Computed values

At the DFT-r2SCAN level, Mo2InKO8 in P-3m1 (remark: doubtful) shows a harmonic average of the effective mass of holes over crystal directions of 2.847 m_0. According to DFT-r2SCAN, Cu11Ni4Co in P4/mmm has a bulk modulus B0 of 180 GPa. According to r²SCAN+rVV10, Cs3KTh2Te6 in C2/m has a barycentre of the filled part of the Th 5f band referenced to the valence band edge Ev of -0.94 eV, a number of 5s electrons per tellurium atom in filled states of 1.7, a barycentre of the filled part of the Te 5s band referenced to the valence band edge Ev of -9.90 eV, a number of 5p electrons per tellurium atom in filled states of 4.8 and a barycentre of the filled part of the Te 5p band referenced to the valence band edge Ev of -1.36 eV. At the DFT-r2SCAN level, PdLi2O3 in C2/m shows a ΔEf of -1.44 eV per atom. At the r²SCAN+rVV10 with HSE06 band edges level, Ag vacancy in AgMg2GaTe4 in I-42m (in the growth that favours it most) (remark: further charges may be stable) shows an E_f(q = 0, EF = E_VBM) of 1.05 eV and an E_f(q = -1, EF = E_VBM) of 1.28 eV. According to DFT-r2SCAN, ZnCaSi in Pnma has a bare conduction-electron plasma energy Ep of 1.89 eV, a lowest of the three principal unscreened plasma energies of 1.58 eV, an energy of the lowest-lying plasmon of 13.97 eV, a fraction of incident sunlight absorbed by an opaque specimen of 50 %, a luminous transmittance T_lum for a 10 nm thin film of 16 % and a width of the energy range where the principal components of Re ε differ in sign of 0.08 eV. At the MACE-MPA-0 (machine-learned potential) level, VZrHfS6 in R3 (remark: doubtful: it includes the strain energy of another functional's geometry) shows a ΔEf of -1.25 eV per atom. At the DFT-r2SCAN level, La2TlIO8 in C2/m shows a number of 4f electrons per lanthanum atom in filled states of 0.2, a barycentre of the filled part of the La 4f band referenced to the valence band edge Ev of -1.82 eV, a number of 5p electrons per iodine atom in filled states of 1.4, a barycentre of the filled part of the I 5p band referenced to the valence band edge Ev of -5.95 eV, a number of 2p electrons per oxygen atom in filled states of 4.8 and a barycentre of the filled part of the O 2p band referenced to the valence band edge Ev of -2.15 eV. At the DFT (LDA) level, PtSiGe in Pmn21 shows a ΔEf of -0.45 eV per atom. According to r²SCAN+U, Ca3NiTiO6 in R-3c has a high-frequency edge of the phonon DOS of 712 cm^-1, an average phonon frequency ⟨ω⟩ of 316 cm^-1, a Debye temperature from the first moment of the phonon density of states of 607 K, a maximum phonon gap of 15 cm^-1, a ZPVE of 58.8 meV/atom and a mass-specific isochoric heat capacity at 298 K of 0.687 J/(g K). At the DFT-r2SCAN level, Ag4NiY5 in P4/mmm shows a bulk modulus B0 of 75 GPa. According to r²SCAN, against HSE06's band edges, Li on Mg's site in orthorhombic MgGeN2 in Pna21 has an energy separation between the deepest defect level and the nearest band edge of 1.01 eV and an acceptor level above the VBM of 1.01 eV. According to HSE06 with spin–orbit coupling, ordered Cd0.8Zn0.2Te in R3m has a conductivity-to-relaxation-time ratio (undoped, a direction, 900 K) of 0.0014 ×10¹⁸ per Ω m s. According to r²SCAN+rVV10 with HSE06 band edges, Cu_i in actinium chloride in P63/m (remark: further charges may be stable) has a zero-phonon line (ZPL) for electron capture at q = +2 of 5.15 eV. At the DFT-HSE06 level, In3CuP2S2 in P-4m2 shows a calculated band gap of 1.02 eV. At the r²SCAN+rVV10 level, C16H14Br2N2 in P21/c shows an energy above the hull (EAH) of 291 meV/atom, a cohesive energy of the solid of 4.94 eV per atom and a mass density of 1.85 g/cm3.